According to PBEsol, L12 TiIr3 in Pm-3m (-2% biaxial strain in the (111) plane) has a lowest ω_opt(Γ) (< 0 if imaginary) of 136.4 cm⁻¹.